Calculated properties

La3Ga2AlCr2O12 (I-42d); r2SCAN meta-GGA; conventional cell volume (160 atoms): 2006 Å³
bromine pentafluoride (Pnma); r²SCAN+rVV10; cell volume: 339.6 Å³; number of formula units Z: 4
In3GaP3Sb (Pm); r2SCAN meta-GGA; cell volume: 212.2 Å³; number of atoms in the cell: 8
hafnium germanate (Cmmm); DFT (PBEsol); volume of the unit cell: 132.6 Å³; number of formula units Z: 2